Calculated properties

AgAlSnSe4 (I-4) | strained cells' levels (r²SCAN, without spin-orbit coupling) | holes' deformation potential 1.3 eV